Simulation summary

compound  symmetry  functional  result
Sc2MgAu6  C2/m  r2SCAN meta-GGA  E<sub>hull</sub> 55 meV per atom; cohesive energy (E<sub>coh</sub>) 4.05 eV atom⁻¹; D(E<sub>F</sub>) 0.44 per eV per atom; bare Sommerfeld coefficient 9.36 mJ/(mol K²); density 13.12 g/cm^3; formation enthalpy with spin-orbit coupling -0.701 eV atom⁻¹
Bi<sub>3</sub>Ga<sub>5</sub>O<sub>12</sub> (bismuth gallium oxide)  Ia-3d  r2SCAN meta-GGA  vibrational entropy at 50 K 44 J/(mol K); vibrational entropy at 100 K 130 J/(mol K); vibrational entropy at 200 K 302 J/(mol K); vibrational entropy at 298 K 448 J/(mol K); vibrational entropy at 600 K 754 J/(mol K); vibrational entropy at 1000 K 998 J/(mol K)